Computed values

DFT-r2SCAN gives Li2NiSi in No. 129 a unit cell volume of 96.80 Å³, a number of formula units Z of 2 and a volume per atom of 12.10 Å³.